Crystal	Space group	Method	Unit cell volume [Å³]	Number of formula units Z
PtFeTaTi	F4̄3m, cubic	DFT-LDA	232.3	4
RuGe₂	Pnnm, orthorhombic	r²SCAN	100.4	2